DFT results

MgNbO$_{3}$ in R3c; r²SCAN; reflectance contrast between polarisations at 633 nm: 76 points; mean interband contribution to Im ε between 800 and 2500 nm: 15.8; mean absorption cross section per unit volume of a small sphere in water at wavelengths from 700 to 1350 nm: 35.9 μm² per μm³; mean absorption cross section per unit volume of a small sphere in water at wavelengths from 400 to 700 nm: 0.4 μm² per μm³
LiPo$_{4}$Te$_{3}$ in Pbam, wavelength: 633, thickness: 10; r²SCAN; reflectance contrast between polarisations at 633 nm: 2 points
CaY$_{2}$S$_{3}$ in C2/m; r²SCAN; reflectance contrast between polarisations at 633 nm: 10 points; mean interband contribution to Im ε between 800 and 2500 nm: 15.7; mean absorption cross section per unit volume of a small sphere in water at wavelengths from 700 to 1350 nm: 7.6 μm² per μm³; mean absorption cross section per unit volume of a small sphere in water at wavelengths from 400 to 700 nm: 47.4 μm² per μm³